Simulation summary

Formula	Space group	Method	Remark	Result
As<sub>2</sub>MgPb<sub>2</sub>	#164	r2SCAN+rVV10	-	net magnetic moment per formula unit 0.00 μB
Ag<sub>2</sub>Te (silver telluride)	#14	hybrid DFT (HSE06)	-	net moment 0.00 μB/formula unit
Mn3PdC	Pm-3m	AM05+SOC	not the ground state	total magnetic moment 8.97 μB/formula unit
O<sub>8</sub>Ru<sub>2</sub>Tl	#12	DFT (r2SCAN)	-	net magnetic moment per formula unit 1.00 μB
BaMg2O3	Immm	DFT (r2SCAN)	-	total magnetic moment per formula unit 0.00 μB
MgV<sub>2</sub>O<sub>6</sub> (magnesium metavanadate)	#12	HSEsol	-	magnetic moment 0.00 μB per formula unit
Ag<sub>2</sub>F<sub>8</sub>Ti	#164	DFT (r2SCAN)	-	magnetic moment 0.00 μB/formula unit
CaFeH<sub>6</sub>Sc	#216	DFT (r2SCAN)	-	net moment per formula unit 1.00 μB
IIrS	#62	r2SCAN+rVV10	-	net magnetic moment 0.00 μB/formula unit
La2YRhO6	Pc	DFT (r2SCAN)	-	total spin moment 0.00 μB/formula unit
NaSnAsTe	P3m1	DFT (r2SCAN)	-	total magnetic moment 0.00 μB/formula unit
Mg3ZnSe4	Pmn21	r2SCAN+rVV10	-	total magnetic moment 0.00 μB per formula unit